With PBEsol, we obtain for Cu2MgSiSeTe3 (Cm) an E_f of -0.29 eV per atom. With r2SCAN, we obtain for Mg6CaSr (Amm2) (remark: elastically unstable) a 11 component of the elastic stiffness tensor in Voigt notation of 62.4 GPa, a 12 component of the elastic stiffness tensor in Voigt notation of 21.6 GPa, a 13 component of the elastic stiffness tensor in Voigt notation of 12.3 GPa, a 22 component of the elastic stiffness tensor in Voigt notation of 31.4 GPa, a 23 component of the elastic stiffness tensor in Voigt notation of 26.8 GPa and a 33 component of the elastic stiffness tensor in Voigt notation of 41.3 GPa. With HSE06+D3, we obtain for TlSe-type InTlTe2 a calculated lowest direct bandgap of 0.87 eV. Calculations on the (0001) face of Sc6Pb2N3S2 (R-3m) with r2SCAN yield a surface energy of 0.38 J m-2. Calculations on Cu3Sr2O5 (Cmmm) with GW (G0W0@r²SCAN) yield a quasiparticle residue at the top of the valence band of 0.67 and a spectral weight of the quasiparticle peak at the CBM of 0.67. With LDA, we obtain for VZr2C3 (I4/mmm) (in the unit cell of Zr2TiC3) an electronic DOS in a window of about ±0.2 eV centered on the Fermi energy of 0.404 states/eV per atom. Calculations on CsHg2InSe4 (I222) with r2SCAN yield a lowest zone-center optical phonon frequency (negative if imaginary) of 22.40 cm-1, an ε∞ (isotropic average) of 5.168 and a static refractive index n(0) averaged over directions of 2.273. With HSE06, we obtain for TlHSO4 (P21/m) a calculated lowest direct bandgap of 5.93 eV, a calculated band gap including spin-orbit coupling of 5.61 eV and a calculated direct gap Eg,dir with spin-orbit coupling included of 5.68 eV. Calculations on InIrSc2 (P4/mmm) with r2SCAN (remark: metallic, and in good metals electrons carry most of the heat) yield a κel at room temperature from the Wiedemann–Franz relation of 26 W/mK, a ratio of bulk modulus to shear modulus of 1.87, a longitudinal sound velocity of 4.51 km s⁻¹, a transverse speed of sound of 2.52 km s⁻¹, a mean sound velocity vm of 2.81 km s⁻¹, a characteristic Debye temperature Θ of 310 K and a κ_min of 0.73 W/mK. With PBEsol+DMFT, we obtain for Ga4NiRu2Y (R-3m) (in the unit cell of YCo2NiGa4) a maximum dynamically screened moment of a d shell in the paramagnetic state of 0.048 μ_B, a largest instantaneous d-electron local moment of 1.425 μ_B and a quasiparticle mass enhancement 1/Z of 1.110. With r²SCAN+D3(BJ), we obtain for Mo3S4Se2 (Cm) (biaxial ε∥ = -1.5%, (001) plane) a calculated min. direct gap of 1.318 eV. With r2SCAN, we obtain for TiAg2RbF8 (P-1) a fully spin-polarised energy range at the top of the valence band of 0.24 eV and a conduction band edge splitting ΔEc between spin channels of 2.27 eV. With HSE06 + SOC, we obtain for mobile holes (h⁺) in Sc2Sr3TeO9 (P-3m1) a maximum PF/τ at room temperature of 19 ×10¹⁰ W/(m K² s), a maximum PF/τ at 600 K of 43 ×10¹⁰ W/(m K² s) and a maximum PF/τ at 900 K of 58 ×10¹⁰ W/(m K² s). With HSE06, we obtain for SeOF2 (P21) a calculated lowest direct bandgap of 5.96 eV and a calculated band gap including spin-orbit coupling of 5.85 eV. With r2SCAN, we obtain for the (001) surface of BaPdF4 (I4/mcm) (ending in half a plane of Pd over 2 F) a surface relaxation Δz of the outer Pd atoms (relative to the slab center, outward positive) of -1.10 Å. With r²SCAN+rVV10, we obtain for C5H10Cl3MoO2 (P-1) a fully spin-polarised energy range at the top of the valence band of 1.43 eV and a conduction band edge splitting ΔEc between spin channels of 0.19 eV. Calculations on ZnHgMg2Se3S (Cm) with HSE06 yield a unit-cell parameter a of 8.329 Å, a lattice constant b of 8.349 Å, a c of 7.137 Å, a density of 4.794 g/cm^3, a mean nearest-neighbour distance of 2.458 Å and a β (conventional cell) of 125.5 deg. With r2SCAN, we obtain for Ti4SnGeN2 (P-6m2) a bare conduction-electron plasma energy Ep of 4.82 eV, a minimum unscreened plasma energy over polarizations of 2.64 eV, an energy of the lowest plasmon mode of 16.10 eV, a solar-weighted absorptance of an optically thick sample of 41 %, a luminous transmittance T_lum for a 10 nm thin film of 23 % and a width of the hyperbolic frequency range of 0.00 eV. Calculations on Rh2MgSb (P4/mmm) with r2SCAN yield an electric field gradient Vzz at Sb of -0.98 ×10²¹ V/m², a Sb-site field-gradient asymmetry parameter of 0.00, a Sb quadrupolar coupling magnitude of 12.8 MHz and a highest pure quadrupole resonance frequency of antimony of 3.85 MHz. With r2SCAN, we obtain for Sb5P6O24 (P1) a mean Bader charge on antimony atoms of 2.46 e, a mean Bader charge on phosphorus atoms of 3.89 e and a mean Bader charge on oxygen atoms of -1.49 e. Calculations on conduction-band electrons in Ag2Si2O5 (Pbcn) with r²SCAN + SOC yield a Seebeck coefficient at room temperature and a carrier concentration of 1e+18 cm⁻³ of -433 μV K⁻¹, a Seebeck coefficient at room temperature and a carrier concentration of 1e+19 cm⁻³ of -240 μV K⁻¹, a Seebeck coefficient at room temperature and a carrier concentration of 1e+20 cm⁻³ of -84 μV K⁻¹ and a Seebeck coefficient at room temperature and a carrier concentration of 1e+21 cm⁻³ of -21 μV K⁻¹. With r²SCAN+rVV10, we obtain for ZnAg2Cl5 (C2/c) a V/N of 25.1 Å³/atom. With r²SCAN+rVV10, we obtain for BiSnAsS (Pmm2) a Sn 5s partial density of states at the Fermi level per eV per Sn atom of 0.018, a Sn 5p partial density of states at the Fermi level per eV per Sn atom of 0.044, a Bi 6s partial density of states at the Fermi level per eV per Bi atom of 0.004, a Bi 6p partial density of states at the Fermi level per eV per Bi atom of 0.084, an As 4s partial density of states at the Fermi level per eV per As atom of 0.008 and an As 4p partial density of states at the Fermi level per eV per As atom of 0.048. Calculations on InNi2 (Pnma) (+1.5% uniaxial deformation along [001]) with WC yield an electronic DOS in a window of about ±0.4 eV centered on the Fermi energy of 0.804 states/eV per atom.